Simulation summary

crystal & space group & system & theory & remark & result & experiment \\
\hline
TiTaAl$_2$ & P4/mmm & - & PBE & doubtful & Fermi-surface average of v$_F$ 3.776 10⁵ m/s & - \\
hcp zinc & - & -2.4% (0001) biaxial strain & PBEsol+D3(BJ) & doubtful & Fermi-surface average of v$_F$ 13.94 10⁵ m/s; elastic strain energy 14.04 meV/atom & - \\
NiCuAl$_2$ & R3m & - & PBEsol & doubtful & Fermi-surface average of v$_F$ 5.006 10⁵ m/s & - \\
TaGe & P63/mmc & - & WC & doubtful & Fermi-surface average of v$_F$ 3.696 10⁵ m/s & - \\
zinc selenide (ZnSe) & Fm-3m & - & WC & - & Fermi-surface average of v$_F$ 5.026 10⁵ m/s & - \\
Ag & Fm-3m & -0.75% biaxial strain in the (001) plane & r2SCAN & - & Fermi-surface average of v$_F$ 14.68 10⁵ m/s; free-carrier plasma energy averaged over all directions 9.352 eV; bare in-plane plasma frequency ω$_p$,ab 9.351 eV; intraband plasma energy for polarisation parallel to the c axis 9.354 eV; mean ρ$_0$ × λ over crystal directions 8.461 10⁻¹⁶ Ω m²; ρλ figure of merit for basal-plane transport 8.479 10⁻¹⁶ Ω m² & unstrained Ag (Fm-3m): plasma energy = 9.12 eV (Drude model), plasma energy = 9 eV \\
Ru$_2$PtNi & P-6m2 & - & LDA & - & Fermi-surface average of v$_F$ 3.211 10⁵ m/s & - \\
LaPb$_3$ & Pm-3m & - & PBE & doubtful & Fermi-surface average of v$_F$ 5.054 10⁵ m/s & - \\
L10 PdAu & - & - & LDA & - & Fermi-surface average of v$_F$ 4.790 10⁵ m/s; polycrystalline shear modulus in the Voigt-Reuss-Hill approximation 42.39 GPa; E$_{VRH}$ 119.1 GPa; elastic constant C$_{11}$ 254.5 GPa; elastic constant C$_{12}$ 160.0 GPa; elastic constant C$_{13}$ 203.6 GPa & - \\
AgAl$_3$ & Cmmm & in the CuAl$_3$ lattice & PBEsol & doubtful & Fermi-surface average of v$_F$ 10.04 10⁵ m/s & - \\
TaGa$_3$ & I4/mmm & - & PBEsol & doubtful & Fermi-surface average of v$_F$ 3.750 10⁵ m/s & - \\
WMo & P4/nmm & - & MS2 & doubtful & Fermi-surface average of v$_F$ 5.171 10⁵ m/s & - \\
W3Mo & P4/mmm & - & PBEsol & doubtful & Fermi-surface average of v$_F$ 6.221 10⁵ m/s & - \\
ZrNbMo$_2$ & Fm-3m & - & PBEsol & - & Fermi-surface average of v$_F$ 5.562 10⁵ m/s; polycrystalline shear modulus in the Voigt-Reuss-Hill approximation 45.75 GPa; E$_{VRH}$ 127.3 GPa; elastic constant C$_{11}$ 307.0 GPa; elastic constant C$_{12}$ 139.7 GPa; elastic constant C$_{44}$ 29.80 GPa & - \\
hcp yttrium & P6$_3$/mmc & - & r2SCAN & - & Fermi-surface average of v$_F$ 2.855 10⁵ m/s; free-carrier plasma energy averaged over all directions 3.921 eV; bare in-plane plasma frequency ω$_p$,ab 3.221 eV; intraband plasma energy for polarisation parallel to the c axis 5.036 eV; mean ρ$_0$ × λ over crystal directions 10.75 10⁻¹⁶ Ω m²; ρλ figure of merit for basal-plane transport 16.36 10⁻¹⁶ Ω m² & - \\
AgAu & P3m1 & - & PBE & doubtful & Fermi-surface average of v$_F$ 13.20 10⁵ m/s & - \\
TaTiMo & P3m1 & in the TaWMo lattice & PBEsol & doubtful & Fermi-surface average of v$_F$ 3.178 10⁵ m/s & - \\
β1-trinickel silicide & - & -2.4% uniaxial strain parallel to [110] & r2SCAN & - & Fermi-surface average of v$_F$ 1.785 10⁵ m/s; elastic strain energy 6.700 meV/atom; σ (uniaxial, tension positive) -8.944 GPa & - \\
hcp lanthanum & - & - & PBE & doubtful & Fermi-surface average of v$_F$ 2.997 10⁵ m/s & - \\
tetragonal titanium hydride & - & under an applied pressure of 6 GPa & r²SCAN+rVV10 & doubtful & Fermi-surface average of v$_F$ 2.986 10⁵ m/s & - \\
TiIn$_2$ & I4/mmm & - & r²SCAN+SOC & - & Fermi-surface average of v$_F$ 3.957 10⁵ m/s & - \\
L12 AuCu3 & Pm-3m & at 4 GPa & SCAN & doubtful & Fermi-surface average of v$_F$ 8.674 10⁵ m/s & - \\
LiAg & Pm-3m & in the MgAg lattice & r2SCAN & doubtful & Fermi-surface average of v$_F$ 9.603 10⁵ m/s & - \\
TaCu$_2$Ga & Fm-3m & - & PBEsol & - & Fermi-surface average of v$_F$ 3.817 10⁵ m/s; polycrystalline shear modulus in the Voigt-Reuss-Hill approximation 27.85 GPa; E$_{VRH}$ 79.35 GPa; elastic constant C$_{11}$ 188.4 GPa; elastic constant C$_{12}$ 169.5 GPa; elastic constant C$_{44}$ 55.19 GPa & - \\